First-principles data

Crystal, Space group, Case, Theory, Remark, Result
barium tetrathiophosphate, "P-3m1, trigonal", "(10-10) face, terminated by half a plane of Ba, with 2 S beneath, from the bulk band edges", HSE06, -, surface electron affinity 2.60 eV
gold silver fluoride AuAgF6, "R-3, rhombohedral", -, PBEsol, doubtful, hole mass (harmonic mean over directions) 0.450 m_e
Ga7PAs5Sb, R3m, -, r2SCAN, -, lattice constant a 4.033 Å; lattice constant c 69.20 Å; density 5.188 g/cm³; mean distance to the nearest neighbour 2.446 Å
rubidium silver barium iodide Rb2Ag2BaI6, "C2/m, monoclinic", -, r2SCAN+rVV10, -, field gradient Vzz (Ba) -4.75 ×10²¹ V/m²; field gradient's asymmetry (Ba) 0.55; quadrupole coupling size (Ba) 27.1 MHz; highest NQR line (Ba) 14.2 MHz